Computed values

- monoclinic Sc<sub>5</sub>SbSe<sub>4</sub> in C2/m: r2SCAN+D3(BJ)+SOC density of states within about 0.4 eV of the Fermi level 0.569 states/eV per atom
- B2 RuHf in Pm-3m: r2SCAN density of states within about 0.4 eV of the Fermi level 0.222 states/eV per atom, shear modulus (Hill average) 109.5 GPa, Young's modulus (Hill average) 280.1 GPa, elastic constant C11 415.9 GPa, elastic constant C12 109.1 GPa, elastic constant C44 87.14 GPa